Computed values

CoIr3 in Pmmm, #47 by DFT (r2SCAN) (remark: metallic, and in good metals electrons carry most of the heat) -> Pugh's ductility index (B/G) 1.70, longitudinal sound velocity vL 5.41 km/s, transverse speed of sound 3.11 km/s, Debye-averaged speed of sound 3.45 km/s, Debye temperature TD 432 K, minimum lattice thermal conductivity 1.1 W/(m K)
LaAl12 in I4/mmm, #139 by DFT (r2SCAN) (remark: metallic, and in good metals electrons carry most of the heat) -> Pugh's ductility index (B/G) 2.35, longitudinal sound velocity vL 6.26 km/s, transverse speed of sound 3.26 km/s, Debye-averaged speed of sound 3.65 km/s, Debye temperature TD 417 K, minimum lattice thermal conductivity 1.0 W/(m K)
zinc-blende beryllium sulfide in F-43m, #216 by DFT (r2SCAN) -> Pugh's ductility index (B/G) 1.39, longitudinal sound velocity vL 8.98 km/s, transverse speed of sound 5.44 km/s, Debye-averaged speed of sound 6.01 km/s, Debye temperature TD 736 K, minimum lattice thermal conductivity 1.9 W/(m K)
Nb6FeAl in Pm-3, #200 by DFT (r2SCAN) (remark: metallic, and in good metals electrons carry most of the heat) -> Pugh's ductility index (B/G) 2.10, longitudinal sound velocity vL 5.95 km/s, transverse speed of sound 3.21 km/s, Debye-averaged speed of sound 3.59 km/s, Debye temperature TD 415 K, minimum lattice thermal conductivity 1.0 W/(m K)
ordered V2Ga2.5Al0.5 in P4/m, #83 by DFT (r2SCAN) (remark: metallic, and in good metals electrons carry most of the heat) -> Pugh's ductility index (B/G) 1.61, longitudinal sound velocity vL 5.78 km/s, transverse speed of sound 3.37 km/s, Debye-averaged speed of sound 3.74 km/s, Debye temperature TD 458 K, minimum lattice thermal conductivity 1.2 W/(m K)
CaCrFeP2 in I-4m2, #119 by DFT (r2SCAN) (remark: metallic, and in good metals electrons carry most of the heat) -> Pugh's ductility index (B/G) 1.28, longitudinal sound velocity vL 5.36 km/s, transverse speed of sound 3.32 km/s, Debye-averaged speed of sound 3.66 km/s, Debye temperature TD 428 K, minimum lattice thermal conductivity 1.0 W/(m K)
Ir2S3 (iridium(III) sulfide) in R-3c, #167 by DFT (r2SCAN) -> Pugh's ductility index (B/G) 1.85, longitudinal sound velocity vL 5.65 km/s, transverse speed of sound 3.17 km/s, Debye-averaged speed of sound 3.52 km/s, Debye temperature TD 413 K, minimum lattice thermal conductivity 1.0 W/(m K)
MgMn3C in P4mm, #99 by DFT (r2SCAN) (remark: metallic, and in good metals electrons carry most of the heat) -> Pugh's ductility index (B/G) 1.28, longitudinal sound velocity vL 6.20 km/s, transverse speed of sound 3.83 km/s, Debye-averaged speed of sound 4.23 km/s, Debye temperature TD 530 K, minimum lattice thermal conductivity 1.4 W/(m K)
YCoAl4 in Pmma by DFT (r2SCAN) (remark: metallic, and in good metals electrons carry most of the heat) -> Pugh's ductility index (B/G) 1.34, longitudinal sound velocity vL 7.02 km/s, transverse speed of sound 4.29 km/s, Debye-averaged speed of sound 4.74 km/s, Debye temperature TD 551 K, minimum lattice thermal conductivity 1.3 W/(m K)
Cd3AsCl3 in Pnma, #62 by r2SCAN+rVV10 -> Pugh's ductility index (B/G) 3.41, longitudinal sound velocity vL 3.32 km/s, transverse speed of sound 1.52 km/s, Debye-averaged speed of sound 1.72 km/s, Debye temperature TD 171 K, minimum lattice thermal conductivity 0.40 W/(m K)
KBiMgBr6 in P312 by r2SCAN+rVV10 -> Pugh's ductility index (B/G) 2.56, longitudinal sound velocity vL 2.57 km/s, transverse speed of sound 1.30 km/s, Debye-averaged speed of sound 1.46 km/s, Debye temperature TD 134 K, minimum lattice thermal conductivity 0.27 W/(m K)
SrPdZn in P6_3/mmc, #194 by DFT (r2SCAN) (remark: metallic, and in good metals electrons carry most of the heat) -> Pugh's ductility index (B/G) 2.56, longitudinal sound velocity vL 3.70 km/s, transverse speed of sound 1.88 km/s, Debye-averaged speed of sound 2.10 km/s, Debye temperature TD 217 K, minimum lattice thermal conductivity 0.50 W/(m K)
SmRh2B2C in I4/mmm by DFT (r2SCAN) (remark: metallic, and in good metals electrons carry most of the heat) -> Pugh's ductility index (B/G) 3.44, longitudinal sound velocity vL 5.81 km/s, transverse speed of sound 2.66 km/s, Debye-averaged speed of sound 3.00 km/s, Debye temperature TD 385 K, minimum lattice thermal conductivity 1.2 W/(m K)
ScNi3 in R-3m, #166 by DFT (r2SCAN) (remark: metallic, and in good metals electrons carry most of the heat) -> Pugh's ductility index (B/G) 2.34, longitudinal sound velocity vL 6.08 km/s, transverse speed of sound 3.17 km/s, Debye-averaged speed of sound 3.55 km/s, Debye temperature TD 451 K, minimum lattice thermal conductivity 1.3 W/(m K)
Cs2Ag2TiS4 in P4_2/mcm, #132 by r2SCAN+rVV10 -> Pugh's ductility index (B/G) 1.89, longitudinal sound velocity vL 3.41 km/s, transverse speed of sound 1.90 km/s, Debye-averaged speed of sound 2.12 km/s, Debye temperature TD 209 K, minimum lattice thermal conductivity 0.44 W/(m K)
Y4N3F in Cmmm by DFT (r2SCAN) (remark: metallic, and in good metals electrons carry most of the heat) -> Pugh's ductility index (B/G) 1.48, longitudinal sound velocity vL 6.82 km/s, transverse speed of sound 4.06 km/s, Debye-averaged speed of sound 4.50 km/s, Debye temperature TD 547 K, minimum lattice thermal conductivity 1.4 W/(m K)